Formula, Symmetry, System, experimental value, Functional, Remark, Result
CrK2Br6, Fm-3m, -, -, r²SCAN+U+rVV10, -, formation energy from the elements -1.28 eV/atom
Cu2BaGeSe4, P3121, -, -, r²SCAN+rVV10, -, elastic modulus c11 88.1 GPa; elastic modulus c12 33.3 GPa; elastic modulus c13 36.7 GPa; elastic modulus c33 93.2 GPa; elastic modulus c44 27.2 GPa; elastic modulus c14 0.5 GPa
ScFe3O6, C2/c, -, -, r²SCANh, -, theoretical direct gap E_g^dir 2.99 eV; mass density 4.59 g/cc; energy relative to the most stable decomposition products 61 meV atom⁻¹
Fe2F5·2H2O, C2/c, -, "Fe2F5(H2O)2 (Imma): density 2.94 g/cm³ (single crystal, measured density)", r²SCAN+U, -, modulus of elasticity in shear 28.6 GPa; modulus of elasticity in tension 73.9 GPa; Poisson's ratio (μ) 0.29; mass density 2.99 g/cc; incompressibility K 55.4 GPa; A_U 0.41
Pb3La5I, P63/mcm, -, -, DFT-r2SCAN, -, total spin magnetic moment with spin-orbit coupling 2.08 μB per formula unit
antimony(III) oxide, Pccn, Fe atom occupying a Sb lattice site (FeSb), -, r²SCAN with HSE06 band edges, further charges may be stable, (+1/0) thermodynamic transition level above the valence band edge 0.56 eV; (+1/0) thermodynamic transition level below the conduction band edge 2.64 eV; (0/-1) thermodynamic transition level above the valence band edge 1.32 eV; (0/-1) thermodynamic transition level below the conduction band edge 1.87 eV; (-1/-2) thermodynamic transition level above the valence band edge 2.91 eV
tetragonal Sn(110) on top of rhombohedral GaGeTe(0001), -, -, -, r²SCAN+rVV10, -, shortest nearest-neighbour distance across the interface 3.72 angstrom; interfacial dipole energy 0.23 eV
ordered InSb0.5As0.5, P-4m2, "(112) facet, outermost layer In2SbAs, subsurface In2SbAs", -, r²SCAN+rVV10, -, surface energy per unit area 0.58 J/m²
Mo6HoSe8, R-3, -, -, DFT-r2SCAN, -, electric field gradient V_zz at Mo 3.23 ×10²¹ V/m²; η of the EFG at Mo 0.97; Mo NQCC (absolute value) 1.72 MHz; highest zero-field quadrupole resonance frequency of the Mo nuclei 0.457 MHz
AlZn2CuPd2, P4/mmm, -, -, "r²SCAN, for the best-conducting or the mean polarisation", above a zero of ε1 at 2.99 eV that is too damped to count, energy of the lowest-lying plasmon mode for the most conducting or the mean polarization 15.90 eV
HfInSeS, R3m, -, -, DFT-r2SCAN, -, N(E) within ~0.2 eV of E_F 0.408 states/eV per atom; avg. Fermi velocity v_F 5.402 10⁵ m/s; Drude plasma energy ħω_p averaged over directions 3.726 eV; ab-plane unscreened plasma frequency 4.436 eV; Drude ħω_p (c-axis component) 1.516 eV; orientation-averaged ρλ product 21.23 10⁻¹⁶ Ω m²
TeS, P1, -, -, r²SCAN+rVV10, -, average on-site harmonic force constant for tellurium 94 N/m; average on-site harmonic force constant for sulfur 109 N/m
glassy O60La40, -, "Yb atom occupying a La site (YbLa), site average", -, DFT-HSE06, this method missed its lab check; a learned potential made the glass; often inside a band, "unrelaxed charge transition level from E_VBM, 0 → -1 in the 0 geometry 5.21 eV; E_CBM − ε_vert(0→-1) -0.45 eV"
Mg4STe3, Pmm2, "neutral Te vacancy (site 1 of 2), 32-atom cell, from the pure elements", -, DFT-PBEsol, -, E_form 3.29 eV
ordered CaRhSn0.25Si0.5Ge0.25N, Pm, -, -, DFT-r2SCAN, -, average nearest-neighbor distance for germanium atoms 1.794 angstrom; average nearest-neighbor distance for tin atoms 1.994 angstrom
TaTi2Ge6, C222, -, -, DFT-r2SCAN, -, K_0 139 GPa
ordered Cs0.5Rb0.5KPtTe2, C2, -, -, GLLB-SC, -, theoretical minimum direct energy gap 2.151 eV
cubic ScS(100)/hexagonal BeO(10-10) stack, -, -, -, r²SCAN+rVV10 with HSE06 band edges, this method failed a lab check: a barrier's change between two metals on one substrate, Schottky barrier height for electrons 3.89 eV; Schottky barrier height for holes 5.71 eV
Al2Zr3Sc, Pnma, -, -, DFT-r2SCAN, -, real permittivity ε′ at 633 nm -1.7; imaginary part of the dielectric function at 633 nm 23
RuNb3Zr2, P63/mmc, -, -, DFT-r2SCAN, -, K_0 164 GPa
silver bismuth disulfide, R-3m, -, -, r²SCAN + spin-orbit coupling, -, spin-orbit-induced spin splitting in the valence band 0.00 meV; α (VB spin splitting) 0.00 eV Å; conduction-band spin splitting 0.00 meV; SOC-induced spin-splitting parameter α (conduction band) 0.00 eV Å
β-Si3N4, P63/m, interstitial Pt, -, DD-RSH-CAM, further charges may be stable, (0/-2) thermodynamic transition level above the valence band edge 5.07 eV; (0/-2) thermodynamic transition level below the conduction band edge 1.85 eV
ZnRu2Ca2, Immm, -, -, rev-vdW-DF2, -, mean atomic volume 20.6 A^3/atom
Zn2CdS3, Cc, temp. 300 K, -, DFT-r2SCAN, -, 50% thermal conductivity accumulation frequency at 100 nm grain size 51 cm^-1; 90% thermal conductivity accumulation frequency at 100 nm grain size 128 cm^-1